First-principles data

Hg4AsCl4 (space group C2/m)
functional: r2SCAN+rVV10
density: 7.01 g/cm³
energy above competing phases: 37 meV/atom
cohesive energy: 1.88 eV/atom

cubic Fe2CoRh (space group #225)
functional: PBE
density: 8.99 g/cm³
energy above competing phases: 45 meV/atom
cohesive energy: 5.16 eV/atom
states at Fermi level: 0.96 per eV per atom

HgCl (space group I4/mmm)
functional: r2SCAN+D4
density: 7.14 g/cm³
energy above competing phases: -87 meV/atom
measured: density = 7.166 g/cm³ (calomel, 298 K, X-ray cell volume)

triclinic LiLu5Ti2O12 (space group #2)
functional: r2SCANh
density: 8.49 g/cm³
energy above competing phases: 53 meV/atom

rhombohedral LiCaH3 (space group #167)
functional: r2SCAN
density: 1.71 g/cm³
energy above competing phases: 24 meV/atom
cohesive energy: 2.70 eV/atom

Al2SnSe4 (space group Cccm)
functional: r2SCAN+rVV10
density: 4.57 g/cm³
energy above competing phases: 27 meV/atom
cohesive energy: 3.94 eV/atom

orthorhombic calcium pentafluoroaluminate (CaAlF5) (space group #62)
functional: r2SCAN
density: 2.94 g/cm³
cohesive energy: 5.46 eV/atom

orthorhombic tin(II) selenide (SnSe) (space group #40)
functional: r2SCAN
density: 5.79 g/cm³
energy above competing phases: 16 meV/atom
cohesive energy: 3.33 eV/atom
measured: SnSe (Pnma): density = 6.13 g/cm³, cohesive energy = 619 kJ/mol (heats of formation)